Calculations on Mo2O(PO4) (space group I41/amd) with r2SCAN+U yield a unit cell volume (32 atoms) of 402.9 Å³. Calculations on beta-Co with DFT-PBE (remark: doubtful) yield a unit cell volume (4 atoms) of 41.02 Å³. With DFT-PBE, we obtain for layered LiCoO2 a unit cell volume (hexagonal axes, 12 atoms) of 98.52 Å³ and a volume per atom of 8.210 Å³. With rigid-ion Morse (force field), we obtain for Ti2SnO6 (space group Ima2) a unit cell volume (Z = 4) of 629.1 Å³ and a volume per atom of 17.47 Å³. Calculations on K2TiF6 (space group P-3m1) with SCAN yield a unit cell volume (Z = 1) of 127.1 Å³. Calculations on Ba2N (space group #166) with vdW-DF3-opt2 yield a unit cell volume (hexagonal axes, 9 atoms) of 303.3 Å³ and a volume per atom of 33.70 Å³. Calculations on MoRe3 (space group #187) with MACE-MPA-0 (machine-learned potential) yield a unit cell volume of 61.45 Å³, a number of atoms in the cell of 4 and a volume per atom of 15.36 Å³. Calculations on SrRh2Zn2 (space group I4/mmm) with DFT (r2SCAN) yield a unit cell volume of 377.8 Å³ and a number of atoms in the cell of 20. With DFT (r2SCAN), we obtain for Sr3LaScN4 (space group #1) a unit cell volume of 347.4 Å³, a number of formula units Z of 2 and a volume per atom of 19.30 Å³. With DFT (r2SCAN), we obtain for YbCuAs2 (space group #129) a unit cell volume of 147.8 Å³ and a number of formula units Z of 2. Calculations on ZrTaAg (space group #129) with SCAN yield a unit cell volume (6 atoms) of 113.1 Å³ and a volume per atom of 18.84 Å³. Calculations on Rh2Co3PtAl2 (space group #47) with DFT (r2SCAN) yield a unit cell volume of 104.6 Å³ and a number of formula units Z of 1. With r2SCAN+rVV10, we obtain for chalcopyrite AgInTe2 a unit cell volume of 535.0 Å³ and a number of formula units Z of 4. With DFT-PBEsol, we obtain for B2 PdAl a unit cell volume of 28.16 Å³ and a number of atoms in the cell of 2. Calculations on LaPdZn2Si (space group #44) with DFT-PBEsol yield a unit cell volume of 183.4 Å³, a number of formula units Z of 2 and a volume per atom of 18.34 Å³. Calculations on CaPbTi2O6 (space group #25) with hybrid DFT (HSE06) yield a unit cell volume (Z = 1) of 131.3 Å³ and a volume per atom of 13.13 Å³. With DFT (r2SCAN), we obtain for Cu6BN (space group P-3m1) a unit cell volume (16 atoms) of 179.7 Å³. Calculations on Cs2PbCl2Br2 (space group #139) with mBEEF yield a unit cell volume (14 atoms) of 594.0 Å³ and a volume per atom of 42.43 Å³. With r2SCAN+rVV10, we obtain for NiSi2 (space group #225) a unit cell volume (12 atoms) of 155.2 Å³ and a volume per atom of 12.94 Å³. Calculations on FeCoPt4Ni6 (space group #71) with EAM (force field) yield a unit cell volume (Z = 2) of 285.2 Å³. Calculations on Ca3Cu7Mg2 (space group #166) with DFT-PBEsol yield a unit cell volume (hexagonal axes) of 617.9 Å³ and a number of atoms in the cell of 36. Calculations on SiICl (space group #2) with rev-vdW-DF2 yield a unit cell volume of 188.5 Å³ and a number of atoms in the cell of 6. With r2SCAN+rVV10, we obtain for La2SnSb4 (space group #115) a unit cell volume (Z = 1) of 221.5 Å³ and a volume per atom of 31.64 Å³. With DFT (r2SCAN), we obtain for Zr2Ni (space group I4/mcm) a unit cell volume (Z = 4) of 219.5 Å³. Calculations on corundum-type Mg4Ta2O9 with DFT (r2SCAN) yield a unit cell volume of 321.9 Å³ and a number of atoms in the cell of 30. With DFT (r2SCAN), we obtain for Mg3SiO4F2 (space group Pnma) a unit cell volume of 420.4 Å³ and a number of atoms in the cell of 40. With PET-OMat-S (machine-learned potential), we obtain for ZnCd3Te3Se (space group R3m) a unit cell volume (hexagonal axes) of 790.0 Å³ and a number of formula units Z of 3. Calculations on Mo2TiVSe8 (space group #25) with r2SCAN+D3(BJ) yield a unit cell volume of 248.1 Å³ and a number of atoms in the cell of 12. With PET-MAD-S 1.6 (machine-learned potential), we obtain for Sb2B2P3As (space group #156) a unit cell volume (Z = 1) of 149.9 Å³. With r2SCAN+D3(BJ), we obtain for C10H22 (space group P-1) a unit cell volume (Z = 1) of 233.9 Å³ and a volume per atom of 7.310 Å³. With r2SCAN+rVV10, we obtain for Cd4ZnTe5 (space group I-4) a unit cell volume of 663.6 Å³ and a number of formula units Z of 2. With r2SCAN+rVV10, we obtain for AgAuS (space group #227) a unit cell volume (48 atoms) of 1188 Å³.